{"compound": "EuAuSb", "space_group": "P63/mmc", "method": "r²SCAN+rVV10", "total spin moment per formula unit [μB]": 7.0}
{"compound": "Eu3In2P4", "space_group": "Pnnm, #58", "method": "AM05", "total magnetic moment per formula unit [μB]": 20.90}
{"compound": "Pb4As3", "space_group": "R-3m, #166", "method": "r²SCAN+rVV10", "magnetic moment [μB/formula unit]": 0.00}
{"compound": "Ca3Cu2O5", "space_group": "Immm", "method": "rev-vdW-DF2", "total magnetic moment [μB/formula unit]": 0.00}
{"compound": "LiSiB", "space_group": "P6_3mc, #186", "method": "DFT (r2SCAN)", "total spin moment [μB/formula unit]": 0.00}
{"compound": "Co3VPO8", "space_group": "C2/m, #12", "method": "DFT (r2SCAN)", "magnetic moment [μB/formula unit]": 0.00}
{"compound": "Sr3ON4", "space_group": "I4/mmm, #139", "method": "r²SCAN+rVV10", "total spin moment [μB/formula unit]": 0.00}
{"compound": "Sm5MgBi3", "space_group": "P6_3/mcm, #193", "method": "DFT (r2SCAN)", "remark": "4f moments left out", "net moment [μB/formula unit]": 1.0}
{"compound": "MnGaGeO5", "space_group": "Pnnm", "method": "r²SCAN+U", "total magnetic moment per formula unit [μ_B]": 0.00}
{"compound": "antiperovskite Y3TlC", "method": "r²SCAN+rVV10", "total spin moment [μB/formula unit]": 0.00}
{"compound": "NdPt2Pb", "space_group": "P6_3/mmc, #194", "method": "DFT (r2SCAN)", "remark": "4f moments left out", "total magnetic moment per formula unit [μB]": 0.00}
{"compound": "TaCrGe", "space_group": "P-62m, #189", "method": "DFT (r2SCAN)", "net moment [μB/formula unit]": 2.30}
{"compound": "K2Ho4O7", "space_group": "R32, #155", "method": "DFT (r2SCAN)", "remark": "4f moments left out", "total magnetic moment [μB/formula unit]": 0.00}
{"compound": "Li2SrCa2O4", "space_group": "P6_3/mmc, #194", "method": "DFT (r2SCAN)", "total magnetic moment per formula unit [μB]": 0.00}
{"compound": "TiMn2Mg", "space_group": "P4/mmm, #123", "method": "WC", "remark": "doubtful; another spin order may be lower", "magnetic moment [μB/formula unit]": 3.60}
{"compound": "LiNiAu6", "space_group": "Pmmm, #47", "method": "DFT (r2SCAN)", "remark": "the magnetic order is undecided", "total spin moment per formula unit [μB]": 0.23}
{"compound": "Cd4NiO5", "space_group": "R-3m, #166", "method": "r²SCAN+U", "total magnetic moment [μB/formula unit]": 0.00}
{"compound": "Sc3CoIn2", "space_group": "P4/mmm", "method": "PBEsol+SOC", "total spin moment [μB/formula unit]": 0.33}
{"compound": "Co2NiAl3", "space_group": "P3m1, #156", "method": "v2-sregTM", "remark": "another spin order may be lower", "total spin moment [μB/formula unit]": 3.53}
{"compound": "Al2Si34C35O", "space_group": "Fmm2, #42", "method": "DFT (r2SCAN)", "magnetic moment per formula unit [μB]": 0.00}
{"compound": "Bi2Th3O6Se3", "space_group": "P-3m1, #164", "method": "DFT (r2SCAN)", "net moment per formula unit [μB]": 0.00}
{"compound": "KV2Br6", "space_group": "C2/m, #12", "method": "r²SCAN+U+rVV10", "net magnetic moment [μB per formula unit]": 5.00}
{"compound": "FeNiMn2O6", "space_group": "R3, #146", "method": "DFT (r2SCAN)", "remark": "not the ground state", "total spin moment per formula unit [μB]": 12.0}
{"compound": "TaMoTe4", "space_group": "Pmn2_1, #31", "method": "vdW-DF-cx", "total magnetic moment per formula unit [μ_B]": 0.00}
{"compound": "ScAu2Al", "space_group": "Fm-3m, #225", "method": "DFT (r2SCAN)", "total spin moment [μB per formula unit]": 0.00}
{"compound": "LaY2GaO6", "space_group": "Ibca", "method": "DFT (r2SCAN)", "total spin moment [μB/formula unit]": 0.00}
{"compound": "Ti7Fe9Si2", "space_group": "R-3m, #166", "method": "DFT (r2SCAN)", "net moment per formula unit [μB]": 11.50}
{"compound": "NbWMn6", "space_group": "Cmme, #67", "method": "DFT (r2SCAN)", "net moment [μB/formula unit]": 0.00}
{"compound": "Mn3Co2IrGe6", "space_group": "Cmmm, #65", "method": "AM05", "remark": "another spin order may be lower", "total spin moment [μB/formula unit]": 5.20}
{"compound": "K2TlTaS4", "space_group": "I-42m", "method": "DFT (r2SCAN)", "net magnetic moment [μB/formula unit]": 0.00}
{"compound": "Na5Cu3HAs4O16", "space_group": "P-1", "method": "r²SCAN+U", "total magnetic moment [μB/formula unit]": 0.00}
{"compound": "KCoZn3F9", "space_group": "Cc, #9", "method": "PBE+U", "remark": "another spin order may be lower", "total spin moment [μB per formula unit]": 3.00}